Calculated properties

Calculations on Cu3Ni2RhO6 (C2/m) with r2SCAN+U yield an energy above the ground-state hull of 49 meV/atom, a N(EF) of 0.40 per eV per atom, a band-structure Sommerfeld coefficient γ_band of 11.4 mJ/(mol K²) and a density ρ of 6.33 g/cm3.